- nitratine (NaNO3) in R-3c: HSE06 volume of the unit cell (hexagonal axes) 381.3 Å³, number of atoms in the cell 30, volume per atom 12.71 Å³
- RbTlBr$_3$ in C2/m: r²SCAN unit-cell volume 691.2 Å³, number of atoms in the cell 20
- La$_2$YNbO$_7$ in Ama2: MACE-MPA-0 (machine-learned potential) volume of the unit cell 642.9 Å³, number of formula units Z 4
- Cs$_2$Ni(CN)$_4$ in I4/mcm: r²SCAN cell volume V 927.5 Å³, number of formula units Z 4
- BaFCl in P$\bar{6}$m2: r²SCAN unit cell volume (3 atoms) 74.08 Å³
- WFe$_2$Pt in I$\bar{4}$m2: SevenNet-l3i5 (machine-learned potential) cell volume V (Z = 2) 108.7 Å³, volume per atom 13.58 Å³
- PbHfO3 in Ima2: LDA unit cell volume 292.0 Å³, number of formula units Z 4
- C3H4AgN3 in Pna21, #33: r²SCAN+rVV10 unit cell volume 429.0 Å³, number of atoms in the cell 44, volume per atom 9.750 Å³